DFT results

* lanthanum chromium carbide LaCrC$_2$ [Amm2, orthorhombic], magnetic moments in a 120° spiral: AM05 (remark: doubtful: it includes the strain energy of another functional's geometry) ΔE relative to the FM-initialised state 68.54 meV per Cr atom